Simulation summary

1. monoclinic Zr(C2O4)(OH)2 (C2/c, #15): r2SCAN meta-GGA vibrational entropy (50 K) 10 J/(mol K), vibrational entropy (100 K) 35 J/(mol K), vibrational entropy (200 K) 94 J/(mol K), vibrational entropy (298 K) 147 J/(mol K), vibrational entropy (600 K) 275 J/(mol K), vibrational entropy (1000 K) 390 J/(mol K)
2. tetragonal Y2CoNi3As4 (P-4m2, #115): r2SCAN meta-GGA energy above hull 65 meV/atom, cohesive energy 4.65 eV/atom, states at Fermi level 0.24 per eV per atom, unenhanced Sommerfeld coefficient 5.6 mJ/(mol K²), density 7.44 g/cm³
3. a-C51H49 (1.513 g/cm3): r2SCAN+rVV10 (remark: a learned potential made the glass) vibrational entropy at 300 K 0.764 k_B per atom, zero-point energy 234 meV/atom
4. rhombohedral Bi6OsO12 (R-3, #148): r2SCAN meta-GGA energy above hull 9 meV/atom, cohesive energy 4.20 eV/atom, states at Fermi level 0.14 per eV per atom, unenhanced Sommerfeld coefficient 6.5 mJ/(mol K²), density 9.38 g/cm³, formation energy with spin-orbit coupling -1.111 eV/atom
5. monoclinic Cr2ZrS4 (C2/m, #12): r2SCAN meta-GGA vibrational entropy (50 K) 9.8 J/(mol K), vibrational entropy (100 K) 46.2 J/(mol K), vibrational entropy (200 K) 125.3 J/(mol K), vibrational entropy (298 K) 184.8 J/(mol K), vibrational entropy (600 K) 300.3 J/(mol K), vibrational entropy (1000 K) 388.5 J/(mol K)
6. Sc6MgBi2 (P-62m): r2SCAN meta-GGA energy above hull 93 meV/atom, cohesive energy 3.74 eV/atom, states at Fermi level 0.82 per eV per atom, unenhanced Sommerfeld coefficient 17.37 mJ/(mol K²), density 5.35 g/cm³, formation energy with spin-orbit coupling -0.336 eV/atom
7. orthorhombic CaNiIn4 (Cmcm, #63): r2SCAN meta-GGA energy above hull 14 meV/atom, cohesive energy 3.10 eV/atom, states at Fermi level 0.33 per eV per atom, unenhanced Sommerfeld coefficient 4.74 mJ/(mol K²), density 6.90 g/cm³
8. trigonal Ba2MgH6 (P-3m1, #164): r2SCAN meta-GGA isochoric heat capacity (50 K) 32.4 J/(mol K), isochoric heat capacity (100 K) 55.8 J/(mol K), isochoric heat capacity (200 K) 88.2 J/(mol K), isochoric heat capacity (298 K) 121.5 J/(mol K), isochoric heat capacity (600 K) 182.7 J/(mol K), isochoric heat capacity (1000 K) 207.0 J/(mol K)